First-principles data

According to r²SCAN, IrNiMg₄ [P4/mmm] has an avg. Bader charge (Mg) of 1.47 e, an avg. Bader charge (Ni) of -2.85 e and an avg. Bader charge (Ir) of -3.02 e.
At the r²SCAN level, the (100) surface of Ta2As [Pnnm] (ending in half a plane of As over TaAs, Ta, Ta, Ta2As, Ta, Ta, Ta2As, Ta, Ta, TaAs and 2 As) shows a work function Φ of 4.33 eV.
According to r²SCAN, Zn₂PdSr₂P₃ [P6₃/mmc] has an imaginary part of the dielectric constant due to interband transitions at 0.5 eV of 0.23, an imaginary part of the dielectric constant due to interband transitions at 0.75 eV of 2.0, an imaginary part of the dielectric constant due to interband transitions at 1 eV of 8.1, an imaginary part of the dielectric constant due to interband transitions at 1.25 eV of 2.8, an imaginary part of the dielectric constant due to interband transitions at 1.5 eV of 1.5 and an imaginary part of the dielectric constant due to interband transitions at 2 eV of 5.6.
At the r2SCAN+U level, MnBaB₂O₅ [P2₁/c] shows a dE_g/dP of 16.3 meV/GPa, a calculated slope of Eg versus the natural logarithm of volume of -1.20 eV, a calculated direct-gap volume deformation potential aV of -1.26 eV, a slope of ln(magnetic moment) vs. ln(volume) of 0.05 and a bulk modulus of elasticity of 73.7 GPa.
At the r²SCAN level, Mo₂TaN₅ [Pca2₁] shows a density of 8.22 g cm⁻³ and an energy of cohesion of 6.02 eV atom⁻¹.
According to HSE06, RbLiSe [P4/nmm] has a calculated energy band gap of 3.38 eV.
According to r2SCAN+U, V₁₂Zn₆MgO₂₄ [P1] has a calculated lowest direct bandgap of 0.87 eV.
According to r2SCAN+rVV10, TlGaSSe [C2/m] (+3% uniaxial strain along [100]) has a lowest Γ-point phonon frequency excluding acoustic modes (imaginary reported as negative) of 35.52 cm⁻¹.